Formula & Symmetry & Method & Result \\
\hline
orthorhombic SO₂ & Aea2, orthorhombic & r2SCAN+rVV10 & cell volume 203.5 Å³; number of formula units Z 4 \\
Y4Co4Ga & C2/m & r2SCAN & unit cell volume 353.3 Å³; number of formula units Z 2 \\
K8Fe3S8 & C2 & r2SCAN & volume of the unit cell (38 atoms) 1051 Å³ \\
trigonal Ta₃NbAl₈ & P3m1, trigonal & PET-OMat-S (machine-learned potential) & conventional cell volume (12 atoms) 190.1 Å³ \\
KBiS2 & R-3m & r2SCAN & volume of the conventional unit cell (hexagonal axes) 327.2 Å³; number of formula units Z 3 \\
tetragonal Ba₃RuTi₂O₉ & P4/mmm, tetragonal & PBE & volume of the conventional unit cell (Z = 1) 194.9 Å³; volume per atom 13.00 Å³ \\
ZnSn5O6 & P4mm & r2SCAN+D3(BJ) & cell volume V (12 atoms) 205.5 Å³ \\
tetragonal Ta₈AlGaGe₂ & P422, tetragonal & PET-OMAD-S (machine-learned potential) & unit cell volume 198.7 Å³; number of formula units Z 1; volume per atom 16.56 Å³ \\
orthorhombic TiV₃Mn₄B₄ & Amm2, orthorhombic & PBEsol & cell volume 228.7 Å³; number of formula units Z 2 \\
Ba2ZrS2Se2 & I4/mmm & PBEsol & volume of the conventional unit cell 394.8 Å³; number of atoms in the cell 14 \\
monoclinic In₃Ga₂AlSb₆ & Cm, monoclinic & r2SCAN+D3(BJ) & conventional cell volume (Z = 2) 756.4 Å³ \\
orthorhombic La₃Cu & Imm2, orthorhombic & PBEsol & volume of the unit cell 226.3 Å³; number of formula units Z 2; volume per atom 28.29 Å³ \\
Na4Li2W3O12 & C2/c & r2SCAN & unit cell volume 1002 Å³; number of atoms in the cell 84 \\
tetragonal PdNiGe & P4/nmm, tetragonal & r2SCAN+rVV10 & unit cell volume (Z = 2) 80.05 Å³ \\
tetragonal CuSnSb₂ & I4̄2d, tetragonal & PBEsol & unit cell volume (16 atoms) 464.5 Å³ \\
monoclinic K₂Cd₂STeSe & Cm, monoclinic & r2SCAN & conventional cell volume 444.2 Å³; number of formula units Z 2; volume per atom 31.73 Å³ \\
monoclinic Zr₂SiGe₃N₈ & Cm, monoclinic & PBEsol & unit cell volume 308.6 Å³; number of atoms in the cell 28; volume per atom 11.02 Å³ \\
HfMoNiGa5 & Pmm2 & SevenNet-l3i5 (machine-learned potential) & volume of the unit cell (Z = 1) 124.0 Å³ \\
monoclinic LaLuSi₂O₇ & C2, monoclinic & PBE & unit cell volume 303.5 Å³; number of formula units Z 2 \\
monoclinic Sr₂RhSnO₆ & P2₁/c, monoclinic & r2SCAN & volume of the unit cell (20 atoms) 254.2 Å³ \\
monoclinic Al₂NbO₅ & P2₁/c, monoclinic & r2SCAN+rVV10 & volume of the conventional unit cell (Z = 8) 614.4 Å³ \\
monoclinic Sc₆PSb₅ & C2/m, monoclinic & r2SCAN & unit cell volume 584.3 Å³; number of atoms in the cell 24; volume per atom 24.35 Å³ \\
hexagonal LaRh₄Ge & P6̄m2, hexagonal & r2SCAN & unit cell volume (6 atoms) 104.8 Å³; volume per atom 17.47 Å³ \\
orthorhombic Bi₂SSe₂ & Pnnm, orthorhombic & MACE-MPA-0 (machine-learned potential) & unit cell volume 315.3 Å³; number of atoms in the cell 10 \\